Computed values

[DFT (r2SCAN)] Sc6PdAs2S3 [C2/m]: Sc 3d partial density of states at the Fermi level per eV per Sc atom = 0.73, Pd 4d partial density of states at the Fermi level per eV per Pd atom = 0.10, As 4s partial density of states at the Fermi level per eV per As atom = 0.003, As 4p partial density of states at the Fermi level per eV per As atom = 0.065, S 3p partial density of states at the Fermi level per eV per S atom = 0.047
[DFT (r2SCAN)] V2CoPt [P4/mmm, #123]: V 3d partial density of states at the Fermi level per eV per V atom = 1.14, Co 3d partial density of states at the Fermi level per eV per Co atom = 0.46, Pt 5d partial density of states at the Fermi level per eV per Pt atom = 0.18
[DFT (r2SCAN)] AgIn5 [P4/mmm, #123]: Ag 4d partial density of states at the Fermi level per eV per Ag atom = 0.051, In 5s partial density of states at the Fermi level per eV per In atom = 0.15, In 5p partial density of states at the Fermi level per eV per In atom = 0.34
[DFT (r2SCAN)] TiCuGaGe [P4/nmm]: Ti 3d partial density of states at the Fermi level per eV per Ti atom = 1.31, Cu 3d partial density of states at the Fermi level per eV per Cu atom = 0.14, Ga 4s partial density of states at the Fermi level per eV per Ga atom = 0.033, Ga 4p partial density of states at the Fermi level per eV per Ga atom = 0.29, Ge 4s partial density of states at the Fermi level per eV per Ge atom = 0.037, Ge 4p partial density of states at the Fermi level per eV per Ge atom = 0.15
[r2SCAN+rVV10] LaSnS [P4/nmm]: La 5d partial density of states at the Fermi level per eV per La atom = 0.62, La 4f partial density of states at the Fermi level per eV per La atom = 0.076, Sn 5s partial density of states at the Fermi level per eV per Sn atom = 0.041, Sn 5p partial density of states at the Fermi level per eV per Sn atom = 0.60, S 3p partial density of states at the Fermi level per eV per S atom = 0.048
[DFT (r2SCAN)] HfV2 [I4122, #98]: Hf 5d partial density of states at the Fermi level per eV per Hf atom = 1.14, V 3d partial density of states at the Fermi level per eV per V atom = 1.05
[DFT (r2SCAN)] NaYbS2 [R-3m, #166]: Yb 5d partial density of states at the Fermi level per eV per Yb atom = 0.010, Yb 4f partial density of states at the Fermi level per eV per Yb atom = 1.40, S 3p partial density of states at the Fermi level per eV per S atom = 0.24
[DFT (r2SCAN)] CaYAgSn [F-43m, #216]: Ca 3d partial density of states at the Fermi level per eV per Ca atom = 0.37, Y 4d partial density of states at the Fermi level per eV per Y atom = 0.76, Ag 4d partial density of states at the Fermi level per eV per Ag atom = 0.022, Sn 5s partial density of states at the Fermi level per eV per Sn atom = 0.033, Sn 5p partial density of states at the Fermi level per eV per Sn atom = 0.11
[DFT (r2SCAN)] Y6CN2S3 [C2/m]: Y 4d partial density of states at the Fermi level per eV per Y atom = 0.44, C 2p partial density of states at the Fermi level per eV per C atom = 0.079, N 2p partial density of states at the Fermi level per eV per N atom = 0.051, S 3p partial density of states at the Fermi level per eV per S atom = 0.059
[DFT (r2SCAN)] Yb3Ga4Ge6 [C2/m]: Yb 5d partial density of states at the Fermi level per eV per Yb atom = 0.11, Yb 4f partial density of states at the Fermi level per eV per Yb atom = 0.56, Ga 4s partial density of states at the Fermi level per eV per Ga atom = 0.022, Ga 4p partial density of states at the Fermi level per eV per Ga atom = 0.059, Ge 4s partial density of states at the Fermi level per eV per Ge atom = 0.020, Ge 4p partial density of states at the Fermi level per eV per Ge atom = 0.10
[DFT (r2SCAN)] PdPtSn2 [P21/m]: Pd 4d partial density of states at the Fermi level per eV per Pd atom = 0.18, Pt 5d partial density of states at the Fermi level per eV per Pt atom = 0.21, Sn 5s partial density of states at the Fermi level per eV per Sn atom = 0.093, Sn 5p partial density of states at the Fermi level per eV per Sn atom = 0.34
[DFT (r2SCAN)] ordered Ti2Ga0.5Al0.5C [P-6m2, #187]: Ti 3d partial density of states at the Fermi level per eV per Ti atom = 0.52, Ga 4s partial density of states at the Fermi level per eV per Ga atom = 0.025, Ga 4p partial density of states at the Fermi level per eV per Ga atom = 0.12, Al 3p partial density of states at the Fermi level per eV per Al atom = 0.12, C 2p partial density of states at the Fermi level per eV per C atom = 0.023